Computed values

Q: What does HSE06 hybrid DFT give for hole transport in fergusonite praseodymium niobate?
A: The Seebeck coefficient at 600 K and a carrier concentration of 1e+18 cm⁻³ is 762 μV K⁻¹, the Seebeck coefficient at 600 K and a carrier concentration of 1e+19 cm⁻³ is 563 μV K⁻¹, the Seebeck coefficient at 600 K and a carrier concentration of 1e+20 cm⁻³ is 366 μV K⁻¹ and the Seebeck coefficient at 600 K and a carrier concentration of 1e+21 cm⁻³ is 180 μV K⁻¹.

Task: estimate the derived from AMSET without the carriers' screening of phonons (r²SCAN's bands fitted to HSE06's, with spin-orbit coupling), and from the phonons' Boltzmann equation (r²SCAN) result for trigonal AlGaN2 (space group #156).
Answer: p-type zT_max at 600 K with κ_lat extrapolated from 300 K 0.0071

Task: estimate the time-dependent r²SCAN result for cubic Al3MgSi5 (space group #215).
Answer: main EELS peak energy (TDDFT) 15.2 eV

Q: What does r²SCAN+rVV10 give for monoclinic Cs7Fe4Te8 (space group #9)?
A: The conduction-band effective mass along b is 35 mₑ and the electron effective mass along the a axis is 37 mₑ.

Task: estimate the r2SCAN meta-GGA result for tetragonal BeCu2GeS4 (space group #121).
Answer: average ħω_LO 50 meV

Q: What does GGA-PBEsol give for Sr6SnS8 (space group Fm-3m)?
A: The bulk modulus K is 48 GPa.

Q: What does r²SCAN+rVV10 give for monoclinic C16H18N2S2 (space group #14)?
A: The first-neighbor distance r(C–H) is 1.08 angstrom, the first-neighbor distance r(C–N) is 1.28 angstrom, the shortest C–C distance is 1.37 angstrom and the first-neighbor distance r(C–S) is 1.71 angstrom.

Q: What does HSE06 hybrid DFT give for tetragonal Al4AsSe3 (space group #139) (at the lattice parameters of Al4AsS3)?
A: The wavenumber of the lowest-lying optical phonon at the Brillouin zone centre (negative if imaginary) is 88.85 cm-1.